Calculations on CsK3Pb4O6 [R3, #146] with DFT-PBEsol yield a longitudinal acoustic velocity (polycrystalline average) of 2.419 km/s, a transverse elastic wave velocity in the polycrystal of 1.360 km/s and an elastic-constant Debye temperature T_D of 159.1 K.
Calculations on Nb2Ni3RhAl6 [I4mm, #107] (at a pressure of 10 GPa) with PET-MAD-S 1.6 (machine-learned potential) (remark: without LO-TO splitting) yield a highest phonon wavenumber at q = 0 (without LO–TO splitting) of 403 1/cm.
Calculations on AgCuO2 [C2/m, #12] (double counting: following, bands: pbesol, kelvin: 600) with PBEsol+DMFT at 600 K, paramagnetic yield an E_g (DMFT, paramagnetic) of 0.0 eV, a DMFT mass enhancement of 1.26, a γ per formula unit (DMFT) of 8.5 mJ/(mol K²), a largest dynamically screened local magnetic moment along a single axis in the paramagnetic phase (DMFT) of 0.17 Bohr magnetons and a largest instantaneous local magnetic moment along one axis from DMFT of 0.79 Bohr magnetons.
Calculations on BaScHS2 [P4/mmm, #123] with DFT-r2SCAN yield a minimum scandium–hydrogen bond distance d_min of 2.07 angstrom, a minimum scandium–sulfur bond distance d_min of 2.54 angstrom and a minimum barium–sulfur bond distance d_min of 3.27 angstrom.
With DFT-r2SCAN, we obtain for CoPt8 [I4/mmm] (+0.75% biaxial strain in the (001) plane) a V/N of 15.0 A^3/atom.
With DFT-r2SCAN, we obtain for Rb2KCuF6 [I4/m] a magnetic moment per atom of 0.00 μ_B/atom.
Calculations on Fm-3m AcH2(111) on P-6m2 GaSe(0001) with r²SCAN+rVV10 yield a shortest distance across the interface of 2.99 angstrom and an interface dipole Δ of -1.64 eV.
With ensemble Monte Carlo (on r²SCAN's valleys corrected by HSE06, with an input set by hand), we obtain for LiBeP [P4/nmm, #129] (bands: hse06, direction: fastest, kelvin: 300, field: 100, length: 50, screening: 0.0171) (remark: with an input chosen by hand) an average electron velocity over the first 50 nm at 100 kV/cm of 2.33 10⁷ cm/s and an electron drift mobility in the field direction from Monte Carlo simulation of 1300 cm²/Vs.
With DFT-r2SCAN, we obtain for V12Ni [R-3m, #166] a modulus of elasticity in shear of 64 GPa and an E of 171 GPa.
With r²SCAN+rVV10, we obtain for CaLa2I6 [C2/m, #12] a per-atom electron population of the occupied La(5d) states of 2.1, a per-atom electron population of the occupied La(4f) states of 0.2, a barycentre of the filled part of the La 4f band referenced to the valence band edge E_v of -2.18 eV, a per-atom electron population of the occupied I(5p) states of 5.4 and a barycentre of the filled part of the I 5p band referenced to the valence band edge E_v of -3.81 eV.
Calculations on Cs2GeCl5Br [I4mm] (+1.6% uniaxial strain along [110], other dimensions held) with PET-OMat-S (machine-learned potential) yield a softest optical mode frequency at q = 0 (negative if unstable) of 34.06 1/cm.
With DFT-r2SCAN, we obtain for HfSbS [C2/m, #12] a computed band-gap energy (incl. SOC) of 0.00 eV.
With DFT-r2SCAN, we obtain for the (40-3) Ti6Mo2Zn surface [C2/m, #12] (outermost layer Ti6Mo2Zn, subsurface Ti6Mo2Zn) an outward shift δz of outer Mo atoms with respect to mid-slab of -0.17 angstrom and an outward shift δz of outer Zn atoms with respect to mid-slab of -0.23 angstrom.
With r²SCAN+rVV10 shifted to the HSE06 gap, we obtain for MoTeS [R3m] a refractive index perpendicular to the c axis at 589 nm of 5.27 and an index of refraction along c at a wavelength of 589 nm of 3.84.
With r²SCAN+U, we obtain for MgSc2MoO6 [P1, #1] an effective mass of holes at an angle of 11° to [011] of 14 m_0, an effective mass of holes at an angle of 20° to [110] of 19 m_0 and an effective mass of holes at an angle of 23° to [101] of 20 m_0.
Calculations on Na2PuAlH8 [P2/m] with r²SCAN shifted to the HSE06 gap yield a computed onset–gap separation (E_onset − E_gap) of 0.01 eV, a threshold energy for direct absorption of 10 per micrometer of 1.53 eV and an ideal solar cell efficiency η (thickness L = 0.5 μm, direct absorption) of 31.6 %.
Calculations on MoMn2PtN [P4/mmm, #123] with r²SCAN + SOC yield a magnetic anisotropy energy density of 4.81 MJ/m³ and a magneto-crystalline anisotropy energy E_MCA of 0.97 meV per magnetic atom.
With r²SCAN+rVV10 with HSE06 band edges, we obtain for a chlorine substitutional on sulfur (ClS) in RhSF [P3m1, #156] a ZPL for capture of a valence-band hole (initial charge state 0) of 1.28 eV, a relaxation energy E_rel (hole capture, initial charge 0) of 0.53 eV, a mean phonon energy ħω for hole capture at q = 0 of 26 meV, a lower bound on the HR factor for hole capture at charge 0 of 20.1, a classical barrier for nonradiative hole capture in charge state 0 of 0.26 eV and an emission peak energy for radiative hole capture in charge state 0 of 0.75 eV.
Calculations on ZrCoNiSn [F-43m, #216] with DFT-r2SCAN yield a modulus of elasticity in shear of 69.3 GPa, an E of 180 GPa, a Poisson's ratio ν of 0.30, a calculated density of 8.75 g cm⁻³, a bulk modulus of 151 GPa and a universal elastic anisotropy index of 0.33.
Calculations on V4InC3 [P63/mmc, #194] with DFT-r2SCAN yield an ω_p of 2.50 eV, an RMS Fermi velocity of 2.63 ×10⁵ m/s, a bulk resistivity × electron mean free path of 22.9 ×10⁻¹⁶ Ω m², an ω_p,min of 1.46 eV, a highest plasma frequency ω_p in any direction of 2.88 eV and a figure of merit ρλ along the optimal transport axis of 17.7 ×10⁻¹⁶ Ω m².
With HSE06+D3(BJ), we obtain for RhSb3Se4S4 [C2/m, #12] a density of electronic states g(E) within roughly 0.4 eV on either side of the Fermi level of 0.307 states/eV per atom.
With DFT-r2SCAN, we obtain for RuCo2Ag [P3m1, #156] (at a pressure of 9 GPa) a (V − V_0)/V_0 of -4.237 %.
With DFT-r2SCAN, we obtain for SrCaCr2O8 [I-4m2, #119] an n-type DOS effective mass of 1.5 m_0, a 300 K effective density of conduction-band states N_C of 4.5e+19 per cm³, an energy distance from the lowest conduction band to the next of 0.30 eV, a m_h of 5.3 m_0, an effective hole mass for density of states calculations of 6.7 m_0 and a 300 K effective density of valence-band states N_V of 4.3e+20 per cm³.
With DFT-r2SCAN, we obtain for sodium selenite [P21/c, #14] an effective mass of electrons of 1.50 m_0.
With DFT-r2SCAN, we obtain for Cu2CdGeTe2S2 [C2, #5] a F_vib including zero-point energy at 50 K of 28 meV/atom, a F_vib including zero-point energy at 100 K of 23 meV/atom, a F_vib including zero-point energy at 200 K of 0.0 meV/atom, a F_vib including zero-point energy at 298 K of -34 meV/atom, a F_vib including zero-point energy at 600 K of -181 meV/atom and a F_vib including zero-point energy at 1000 K of -435 meV/atom.
With r²SCAN+rVV10, we obtain for C2H3KS3 [P21/c] a ΔE_hull of 99 meV/atom, an atomization energy per atom of 3.91 eV atom⁻¹ and a calculated density of 1.72 g cm⁻³.
With DFT-r2SCAN, we obtain for Sr4AuGa3 [Pmm2, #25] (remark: metallic, and in good metals electrons carry most of the heat) a B/G ratio of 2.20, a v_l of 3.27 km/s, a shear wave velocity of 1.74 km/s, a v_m of 1.95 km/s, a Debye temp. of 185 K and a minimum lattice thermal conductivity κ_min of 0.38 W/m-K.
With DFT-r2SCAN, we obtain for CaPt5Sb [R-3, #148] a L* value of 81, a CIE 1976 a* coordinate of 1, a colour coordinate b* of 0.00 and a chroma (C*_ab) of 1.
With r²SCAN+rVV10 with HSE06 band edges, we obtain for the 1L-ZrSe2/Pt(111) interface (remark: the sheet didn't stay whole; this method failed a lab check: a barrier's change between two contacts, against spectra) an n-type Schottky barrier of 0.506 eV and a p-type Schottky barrier of 0.536 eV.
With r²SCAN+rVV10 with HSE06 band edges, we obtain for a Cu2ZnSiTe4(001)/BaSnO3(100) stack a valence band step from BaSnO3 to Cu2ZnSiTe4 of 1.79 eV and a conduction band step from BaSnO3 to Cu2ZnSiTe4 of 0.0791 eV.
Calculations on Heusler LuNi2Sn [Fm-3m] with r²SCAN with the coupling to phonons yield a r2SCAN Sommerfeld coefficient of 8.88 mJ/(mol K²).
Calculations on C8H7BaNO5 [P-1] with r²SCAN+rVV10 yield an elastic stiffness C44 of 20.2 GPa, an elastic stiffness C55 of 8.8 GPa, an elastic stiffness C66 of 10.6 GPa, an elastic stiffness C14 of -0.9 GPa, an elastic stiffness C15 of 0.9 GPa and an elastic stiffness C16 of -1.8 GPa.